{"compound": "Ruddlesden-Popper SnSr2O4", "space_group": "I4/mmm", "system": "native Sn interstitial", "method": "r²SCAN with HSE06 band edges", "remark": "further charges may be stable", "transition level above valence band (+4/+2) [eV]": 1.85, "transition level below conduction band (+4/+2) [eV]": 2.66, "transition level above valence band (+2/+1) [eV]": 3.91, "transition level below conduction band (+2/+1) [eV]": 0.60, "transition level above valence band (+1/0) [eV]": 3.92, "transition level below conduction band (+1/0) [eV]": 0.59}
{"compound": "Al2CaO4", "space_group": "P21", "method": "r2SCAN", "static permittivity": 8.7}
{"compound": "AgVAsO6", "space_group": "C2/c", "system": "at 300 K", "method": "r2SCAN", "lattice thermal conductivity (a) [W/(m K)]": 8.1, "lattice thermal conductivity (b) [W/(m K)]": 6.8, "lattice thermal conductivity (c) [W/(m K)]": 3.8}
{"compound": "AgFeHf2", "space_group": "P4/mmm", "method": "r2SCAN", "states at the Fermi level [per eV per atom]": 0.70}
{"compound": "SnZn2O4", "space_group": "P4122", "system": "XPS Zn 2p signal, reference: zinc, in space group 194", "method": "r2SCAN", "binding energy from the valence band top [eV]": 1019.63, "binding energy shift [eV]": -2.17, "initial state part of the shift [eV]": -4.37, "screening part of the shift [eV]": 2.19}
{"compound": "TaSrF7", "space_group": "P21/m", "system": "Ti dopant on a Ta site", "method": "r²SCAN with HSE06 band edges", "emission width at 300 K (electron capture at charge 0) [eV]": 0.96}
{"compound": "Li2IBr", "space_group": "P3m1", "method": "r²SCAN+rVV10", "hole mass (in the ab plane) [m_e]": 1.1, "hole mass (along c) [m_e]": 30}
{"compound": "KGdSe2", "space_group": "R-3m", "method": "r²SCAN+rVV10", "Curie Weiss temperature [K]": -10}